## a-HfO2–crystalline Ni interface, with 4.5 interfacial O atoms per nm²
DFT-r2SCAN results
remark: a learned potential made the glass; this method failed its lab check
effective work function: 5.522 eV

## LaCuMgTe3 (lanthanum copper magnesium telluride) (P21/m)
r2SCAN and r2SCAN+rVV10 results
electronic permittivity: 9.38
ionic permittivity: 9.22
refractive index: 3.06
birefringence: 0.300
reflectance below the gap: 0.258
electronic polarisability: 29.4 Å³ per formula unit

## Cs2SnCl3Br (I4mm)
DFT-PBEsol results
shear modulus (Hill average): 7.00 GPa
Young's modulus (Hill average): 18.57 GPa
elastic constant C11: 42.38 GPa
elastic constant C12: 5.58 GPa
elastic constant C13: 8.26 GPa

## Ba4CaMn2MoO12 (R3m)
r2SCAN+U shifted to the HSE06 gap results
refractive index at long wavelengths: 2.13
electronic permittivity: 4.53
refractive index at 589 nm: 2.21
birefringence at long wavelengths: 0.068
birefringence at 589 nm: 0.089
Abbe number: 19

## Fe2Ni3 (C2/m)
DFT-r2SCAN results
formation energy: -0.07 eV per atom

## scheelite-type PbMoO4
DFT-HSE06 results
calculated band gap: 3.74 eV

## spinel CuFeCr4S8
DFT-r2SCAN results
mean phonon frequency: 245 cm-1
Debye temperature of the mean phonon frequency: 470 K
widest phonon gap: 0 cm-1
zero point energy: 45.6 meV/atom
isochoric specific heat at 298 K: 0.527 J/(g K)

## C10H8N6O7 (P-1)
r2SCAN+rVV10 results
electron density of states mass: 4.9 m_e
effective density of conduction states at 300 K: 2.7e+20 per cm³
distance to the next conduction band: 0.19 eV
hole mass: 2.6 m_e
hole density of states mass: 6.2 m_e
effective density of valence states at 300 K: 3.9e+20 per cm³

## CaLaIrPt intermetallic (Amm2)
DFT-r2SCAN results
remark: doubtful: it includes the strain energy of another functional's geometry
formation energy: -0.81 eV per atom

## Ca2(Se2O5)(SeO3) (P-1)
DFT-r2SCAN results
elastic constant (C44): 20.8 GPa
elastic constant (C55): 33.7 GPa
elastic constant (C66): 20.4 GPa
elastic constant (C14): 0.5 GPa
elastic constant (C15): -8.3 GPa
elastic constant (C16): -0.2 GPa

## BiInS2 (bismuth indium sulfide) (R-3m)
r2SCAN+rVV10 results
field gradient Vzz (In): -1.84 ×10²¹ V/m²
field gradient's asymmetry (In): 0.00
quadrupole coupling size (In): 34.4 MHz
highest NQR line (In): 5.73 MHz
field gradient's asymmetry (S): 0.00

## Hg6As2Br2Cl (P-1)
r2SCAN+rVV10 results
volume: 27.3 Å³ per atom

## Ba3Sr2Ga2 intermetallic (C2/m)
DFT-r2SCAN results
resistivity times mean free path along worst axis: 65.5 ×10⁻¹⁶ Ω m²

## CaTe2 (Pa-3), N on Te's site
r2SCAN+rVV10 with HSE06 band edges results
transition level above valence band (+1/0): 0.48 eV
transition level below conduction band (+1/0): 2.11 eV
transition level above valence band (0/-1): 0.85 eV
transition level below conduction band (0/-1): 1.74 eV

## TiVSe2I2 (Imm2)
r2SCAN+rVV10 results
magnetisation: 0.22 T

## Sr3In2Ge3O12 (Ia-3d)
DFT-r2SCAN results
bulk over shear modulus: 2.06
longitudinal sound speed: 6.10 km/s
transverse sound speed: 3.31 km/s
mean sound speed: 3.69 km/s
Debye temperature: 463 K
minimum lattice thermal conductivity: 1.3 W/(m K)

## AuCuAsO4 (I-4)
DFT-r2SCAN results
density of states within about 0.2 eV of the Fermi level: 0.433 states/eV per atom

## La3Co7Ni2 intermetallic (R-3m)
DFT-r2SCAN results
magnetisation: 0.12 T
spin polarisation at Fermi level: -33 %

## Ca5P8 (C2/m), O on P's site, site 4i at 0.28 0 0.74, in the growth that favours it most
r2SCAN with HSE06 band edges results
formation energy with Fermi level at valence band top (charge +1): 0.25 eV
formation energy with Fermi level at valence band top (charge -1): 2.89 eV

## Fe4Pt5Au intermetallic (P4/mmm)
DFT-r2SCAN results
interband ε2 (3 eV): 15
interband ε2 (5 eV): 6.4

## a-ZrO2–largely disordered PdTi interface, with 7 interfacial O atoms per nm²
r2SCAN with HSE06 band edges results
remark: a learned potential made the glass; doubtful
hole barrier: 3.999 eV

## Ba2NiPuO6 (barium nickel plutonium oxide) (Fm-3m)
r2SCAN+U results
calculated least direct gap: 1.19 eV
calculated band gap with spin-orbit coupling: 0.89 eV

## SrAg0.5Cu0.5As (P63/mmc), configurationally random alloy
DFT-r2SCAN results
mean nearest neighbour distances (Ag–As): 2.61 Å
mean nearest neighbour distances (Cu–As): 2.46 Å

## DyBiBr6 (dysprosium bismuth bromide) (C2)
r2SCAN+rVV10 results
remark: 4f levels left out
energy above hull: 1 meV/atom
density: 5.08 g/cm³
formation energy with spin-orbit coupling: -1.429 eV/atom